Computed values

According to PET-OMat-S (machine-learned potential), CoIrMoW (Pmmm, #47) (+1.2% biaxial strain in the (001) plane) has a softest optical mode frequency at q = 0 (negative if unstable) of 117.1 cm^-1. At the PET-OMat-S+D3(BJ) (machine-learned potential) level, CdI2-type silicon(IV) sulfide (+0.5% uniaxial strain along [11-20]) shows a softest optical mode frequency at q = 0 (negative if unstable) of 228.3 cm^-1. At the PBEsol level, Ga2LaLuZr (I-4m2, #119) (at 2 GPa) shows a softest optical mode frequency at q = 0 (negative if unstable) of 84.03 cm^-1. According to PET-MAD-S 1.6 (machine-learned potential), IrLiSiZr (F-43m, #216) has a softest optical mode frequency at q = 0 (negative if unstable) of 170.2 cm^-1. According to PBEsol, Mg2Y2LuIn (P-3m1) (+0.75% biaxial strain in the (0001) plane) has a softest optical mode frequency at q = 0 (negative if unstable) of 74.22 cm^-1. At the HSE06 level, Pd2RuSc3 (P4/mmm, #123) shows a softest optical mode frequency at q = 0 (negative if unstable) of 91.03 cm^-1. According to PBEsol, Br4Cs3Fr (Cmmm, #65) (-0.75% biaxial strain in the (010) plane) has a softest optical mode frequency at q = 0 (negative if unstable) of 22.47 cm^-1, an average high-frequency dielectric constant of 2.703 and a n_avg (long-wavelength limit, mean over directions) of 1.644. According to r2SCAN, AsCa4ClSSe (I-4m2, #119) (+1% uniaxial strain along [100], other dimensions held) has a softest optical mode frequency at q = 0 (negative if unstable) of 93.90 cm^-1, an average high-frequency dielectric constant of 5.227 and a n_avg (long-wavelength limit, mean over directions) of 2.286.